Calculations on B2 PdAl (space group Pm-3m) (+0.5% uniaxial strain along [111]) with HISS yield a computed bandgap of 0.00 eV.
With HSE12s, we obtain for Al5As2Sb3 (space group #8) a computed bandgap of 1.63 eV.
With HSE06, we obtain for ZrBr2 (space group P-1) a computed bandgap of 1.05 eV.
With WC, we obtain for YTiF6 (space group Fm-3m) (+0.5% biaxial strain in the (110) plane) a computed bandgap of 0.00 eV.
With HSE12s+SOC, we obtain for YLiGa (space group C2/m) a computed bandgap of 0.00 eV.
With r2SCAN, we obtain for MnFe3 (space group #221) a computed bandgap of 0.00 eV.
Calculations on a random mixed crystal of GaSbAs (88.9% As) (space group #216) with HSE06 yield a computed bandgap of 1.27 eV.
With r2SCAN+D3(BJ), we obtain for C3H3BrO2 (space group #36) (at 4 gigapascals) a computed bandgap of 2.93 eV.
With vdW-DF3-opt1, we obtain for HgTlCl (space group #129) a computed bandgap of 0.00 eV.
With HSE06, we obtain for Y6WO12 (space group #148) (+2.4% axial strain in the [0001] direction) a computed bandgap of 4.74 eV.
Calculations on NdPm2SmN4 (space group #10) with HSE06 (remark: 4f levels left out) yield a computed bandgap of 0.61 eV.
With r2SCAN, we obtain for Ra2PoO5 (space group #15) a computed bandgap of 1.58 eV.
Calculations on FrTlH (space group #166) with r2SCAN+rVV10 yield a computed bandgap of 0.00 eV.
With G0W0 with spin-orbit coupling, we obtain for Rb2Pb2Ge2O7 (space group #164) a computed bandgap of 5.14 eV.
Calculations on In2AlSbAs2 (space group #156) with sX-LDA yield a computed bandgap of 0.00 eV.
In experiments on ZnO (wurtzite, P63mc), the band gap is 3.4 eV (300 K). With HSE06, we obtain for zinc oxide (ZnO) (space group #87) a computed bandgap of 2.81 eV.
Calculations on Gd3TiO (space group #115) with r2SCAN yield a computed bandgap of 0.00 eV.
Calculations on PbAl2Sb2O7 (space group #155) with HSE06 yield a computed bandgap of 3.80 eV.
With r2SCAN, we obtain for Ba3Zn11 (space group #71) a computed bandgap of 0.00 eV.
With HSE06, we obtain for Ba2Mg(CO3)3 (space group #159) a computed bandgap of 5.92 eV.
Calculations on LaCoSi2 (space group #63) with r2SCAN yield a computed bandgap of 0.00 eV.
Calculations on Li3Ti2V3FeCo4Ge5 (space group #44) with HSE06 yield a computed bandgap of 1.25 eV.
With TPSSh, we obtain for Cs2SnClBr5 (space group #107) a computed bandgap of 2.64 eV.
Calculations on Nb2Mo2C3 (space group #160) ((4,4) superlattice) with r2SCAN+SOC yield a computed bandgap of 0.00 eV.